Computed values

Task: estimate the r2SCAN+rVV10 result for Fm-3m Pt(110) on I41/a CaWO4(112), fit 3.
Answer: shortest interatomic distance across the interface 2.03 Å and interface dipole (ID) 0.720 eV

Task: estimate the HSE result for PuTeCl [P2₁/m].
Answer: theoretical min. direct gap 1.87 eV

Q: What does r²SCAN give for MgZr₂Pd₃ [P-3m1]?
A: The mass per unit volume is 8.19 g/cc.

Q: What does r²SCAN give for Pr2Au3In5 [Cmc21]?
A: The formation energy from the elements is -0.7 eV per atom.